Simulation summary

CsKMgCdSb2 (space group Pmm2) was studied in hybrid DFT (HSE06), where its cell volume equals 211.8 Å³, its number of formula units Z equals 1 and its volume per atom equals 35.30 Å³.
Within r2SCAN+D4, Sb4SeTe5 (space group P2/m) is found to have a cell volume of 321.6 Å³ and a number of formula units Z of 1.
EuGe2-type BaSi2 was studied in DFT (LDA), where its cell volume (Z = 1) equals 72.19 Å³.
AlGeSe (space group R-3m) was studied in r2SCAN+rVV10, where its cell volume (hexagonal axes, 18 atoms) equals 435.8 Å³.